Calculated properties

| crystal | space group | case | functional | remark | result |
|---|---|---|---|---|---|
| SrB2PtO6 | R-3 | +3% biaxial strain in the (11-20) plane | HSE06+BSE | - | lowest optically allowed excitonic transition energy 3.408 eV |
| hexagonal Ta₄AlC₃ (0001)/hexagonal tungsten disulfide (0001) | - | - | r2SCAN+rVV10 | this method failed a lab check: work of separation | work per unit area to separate the interface into two free surfaces 2.13 J/m² |
| C12H16N2O4Se | C2 | - | r2SCAN+SOC | - | spin splitting of the valence band 0.00 meV; conduction-electron spin splitting 0.00 meV |
| orthorhombic Ca₂Y₂AgAuTe₆ | Amm2, no. 38 | - | PET-MAD-S 1.6 (machine-learned potential) | - | Γ-point frequency of the computational cell's topmost phonon branch 179.4 1/cm; E_mix (ref. CaYAgTe₃ and CaYAuTe₃, both Cmcm) -1.029 meV/atom |